Calculated properties

LDA run on barium aluminum telluride BaAl₂Te₄ in Cccm finished: hole effective mass (harmonic mean over directions) = 0.610 mₑ
r²SCAN run on magnesium manganese molybdenum oxide MgMnMo₂O₈ in P2, (010) in-plane biaxial strain of +1% finished: hole effective mass (harmonic mean over directions) = 1.509 mₑ, maximum local spin moment = 4.375 Bohr magnetons, strain energy per atom = 1.630 meV atom⁻¹, average of the two in-plane principal stresses (tension taken as positive) = 2.551 GPa
r²SCAN run on aluminum niobium vanadium oxide Al₂NbVO₈ in Pmma, superlattice with 2/2 periodicity finished: hole effective mass (harmonic mean over directions) = 1.595 mₑ
rev-vdW-DF2 run on Bi₂Na₂O₂SSe in P4mm finished: hole effective mass (harmonic mean over directions) = 0.752 mₑ
LDA run on AuCs₅OSSe in P4mm (remark: doubtful) finished: hole effective mass (harmonic mean over directions) = 1.643 mₑ
r²SCAN run on manganese cobalt fluoride MnCoF₆ in R-3 (remark: doubtful) finished: hole effective mass (harmonic mean over directions) = 3.252 mₑ
GGA-PBEsol run on GeCO4 in I-4 (remark: doubtful) finished: hole effective mass (harmonic mean over directions) = 3.986 mₑ
r²SCAN+D3(BJ) run on C₁₆H₁₀HgN₄O₂ in P-1, at 1.5 GPa finished: hole effective mass (harmonic mean over directions) = 1.446 mₑ
EV93 run on Ca₂MgS₂Te in C2/c finished: hole effective mass (harmonic mean over directions) = 0.556 mₑ
GGA-PBEsol run on zinc metastannate (ZnSnO₃) in R32 finished: hole effective mass (harmonic mean over directions) = 1.613 mₑ, G_VRH = 56.49 GPa, VRH Young's modulus = 152.6 GPa, c11 = 273.6 GPa, c12 = 153.4 GPa
r²SCAN run on Ba₂ClH₃ in P-3m1 (remark: doubtful) finished: hole effective mass (harmonic mean over directions) = 0.435 mₑ
GGA-PBEsol run on SrCaMo2O8 in P-1, 2 + 2 superlattice finished: hole effective mass (harmonic mean over directions) = 2.332 mₑ
r²SCAN+D3(BJ) run on C₇H₃ClN₂O₂ in P-1 (remark: doubtful) finished: hole effective mass (harmonic mean over directions) = 3.495 mₑ
r²SCAN run on Pb2ScNbO6 in C2/m finished: hole effective mass (harmonic mean over directions) = 0.717 mₑ, median of the optical transition energies = 6.324 eV
GGA-PBEsol run on Pb₂Se₃TeZn₂ in P3m1 finished: hole effective mass (harmonic mean over directions) = 0.436 mₑ
rVV10 run on thiourea (CH4N2S) in Pnma, -1.2% uniaxial strain along [001] finished: hole effective mass (harmonic mean over directions) = 1.189 mₑ, strain energy per atom = 0.118 meV atom⁻¹, σ (uniaxial, tension positive) = -0.283 GPa
MS0 run on ordered AlSb₀.₈₇₅As₀.₁₂₅ in Fmm2 finished: hole effective mass (harmonic mean over directions) = 0.225 mₑ
GGA-PBEsol run on magnesium gallium fluoride MgGaF₅ in C2/c, biaxially strained by -3.6% in the (100) plane, cell otherwise fixed finished: hole effective mass (harmonic mean over directions) = 3.641 mₑ, strain energy per atom = 23.30 meV atom⁻¹, average of the two in-plane principal stresses (tension taken as positive) = -9.360 GPa
MS-B86bl run on cesium potassium selenide CsKSe in P4/nmm finished: hole effective mass (harmonic mean over directions) = 2.147 mₑ
r²SCAN+rVV10 run on Br₅CaClPb₂ in Cm finished: hole effective mass (harmonic mean over directions) = 1.981 mₑ, highest phonon frequency at q = 0 for the cell used in the calculation = 236.6 cm⁻¹, energy of mixing ΔE_mix (reference states: CaPb₂Br₆ and CaPb₂Cl₆, both in space group C2/m) = -3.400 meV atom⁻¹
GGA-PBEsol run on Mg2Pb4S5Se in Pmm2 (remark: doubtful) finished: hole effective mass (harmonic mean over directions) = 0.368 mₑ
GGA-PBEsol run on RbTlCuAuI4 in C2 finished: hole effective mass (harmonic mean over directions) = 1.716 mₑ, highest phonon frequency at q = 0 for the cell used in the calculation = 249.5 cm⁻¹
GGA-PBEsol run on BrCl₂HK₄ in P2/m (remark: doubtful) finished: hole effective mass (harmonic mean over directions) = 4.253 mₑ
PBEsol+D3 run on magnesium tin chloride MgSnCl₆ in R-3 finished: hole effective mass (harmonic mean over directions) = 0.890 mₑ, G_VRH = 22.19 GPa, VRH Young's modulus = 55.68 GPa, c11 = 63.32 GPa, c12 = 20.53 GPa
r²SCAN+D3(BJ) run on C₂H₈N₂ in P2₁/c, at 2 GPa (remark: doubtful) finished: hole effective mass (harmonic mean over directions) = 1.089 mₑ
GGA-PBEsol run on NiAs-type barium monoxide, (10-10) in-plane biaxial strain of -3% (remark: doubtful: two programs disagree under PBEsol) finished: hole effective mass (harmonic mean over directions) = 0.879 mₑ
r²SCAN+D3(BJ) run on rubidium chloride RbCl₂ in I4/mmm finished: hole effective mass (harmonic mean over directions) = 1.129 mₑ
GGA-PBEsol run on rock-salt CaO in Fm-3m, -3.6% biaxial strain in the (110) plane finished: hole effective mass (harmonic mean over directions) = 0.814 mₑ, strain energy per atom = 29.91 meV atom⁻¹, average of the two in-plane principal stresses (tension taken as positive) = -10.01 GPa
r²SCAN run on lanthanum platinum oxide La₄PtO₈ in Cmmm, at 6 GPa (remark: doubtful: two programs disagree under PBEsol) finished: hole effective mass (harmonic mean over directions) = 8.064 mₑ
r²SCAN run on lead tin telluride Pb₅SnTe₆ in P-3m1 (remark: doubtful) finished: hole effective mass (harmonic mean over directions) = 0.125 mₑ
r²SCAN+D3(BJ) run on cadmium telluride (CdTe) in R-3m finished: hole effective mass (harmonic mean over directions) = 0.418 mₑ, G_VRH = 12.10 GPa, VRH Young's modulus = 30.89 GPa, c11 = 58.58 GPa, c12 = 24.57 GPa [experiment: CdTe (F-43m): shear modulus = 14.2 GPa, Young's modulus = 38.4 GPa; CdTe (zincblende, F-43m): hole mass = 0.66 m_e (77 K)]
rev-vdW-DF2 run on SSe₃SiSn in P2₁/m finished: hole effective mass (harmonic mean over directions) = 0.440 mₑ